Calculated properties

compound & symmetry & functional & calculated minimum vertical gap between the valence and conduction bands [eV] & bandgap calculated with spin–orbit coupling (SOC) [eV] \\
\hline
BaSe7Sr2Th & Imm2 & r2SCAN+rVV10 & 1.11 & 1.08 \\